When BaAsO3 [Fm-3m] is calculated with SCAN (remark: doubtful), the mh* (harmonic average over directions) is 0.629 mₑ.